BEEF-vdW gives Ca3InAs3 in Pnma a cell volume V (28 atoms) of 752.1 Å³. DFT (r2SCAN) predicts that HN3Sc4 in #221 has a cell volume (8 atoms) of 90.96 Å³.